| Formula | Symmetry | Functional | Volume of the conventional unit cell (16 atoms) [Å³] |
|---|---|---|---|
| zinc selenide | #156 | SevenNet-l3i5 (machine-learned potential) | 378.6 |